DFT results

We ran r²SCAN+rVV10 on Cs6Si2OS6 (#14) and found that its electric field gradient Vzz at Si is 0.83 ×10²¹ V/m², its EFG asymmetry (Si) is 0.13, its electric field gradient Vzz at O is 9.97 ×10²¹ V/m², its EFG asymmetry (O) is 0.09, its unsigned quadrupole coupling constant (QCC) of O is 6.17 MHz and its frequency of the uppermost O NQR line is 1.85 MHz. We ran DFT-r2SCAN on NaAgMoO4 (Pnma) and found that its hull distance is 3 meV per atom, its E_coh is 4.77 eV/atom and its density is 4.74 g/cm3. When scheelite LuNbO4 (I41/a) is calculated with DFT-r2SCAN, the F_vib including zero-point energy at 50 K is 67 meV per atom, the F_vib including zero-point energy at 100 K is 65 meV per atom, the F_vib including zero-point energy at 200 K is 55 meV per atom, the F_vib including zero-point energy at 298 K is 37 meV per atom, the F_vib including zero-point energy at 600 K is -53 meV per atom and the F_vib including zero-point energy at 1000 K is -227 meV per atom. We ran DFT-r2SCAN on BaMgGa4 (#191) and found that its formation energy per atom is -0.4 eV/atom. When non-crystalline Al0.55Si0.3La0.15OxNy (N/(N+O) = 0.26) is calculated with r²SCAN+rVV10 (remark: a learned potential made the glass), the specific heat capacity in the harmonic approximation at 500 K is 0.758 J/(g K) and the specific heat capacity in the harmonic approximation at 600 K is 0.800 J/(g K). We ran DFT-r2SCAN on the (105) surface plane of Co2Be (#139) and found that its surface energy γ is 2.7 J/m². When SrGeSe3 (#12) is calculated with r²SCAN+rVV10, the electric field gradient Vzz at Sr is 3.89 ×10²¹ V/m², the EFG asymmetry (Sr) is 0.00, the unsigned quadrupole coupling constant (QCC) of Sr is 28.7 MHz, the frequency of the uppermost Sr NQR line is 4.78 MHz, the electric field gradient Vzz at Ge is -6.31 ×10²¹ V/m² and the EFG asymmetry (Ge) is 0.93. When Ba2(O2)F2 (#12) is calculated with DFT-r2SCAN (remark: elastically unstable), the elastic constant C46 is 16.3 GPa.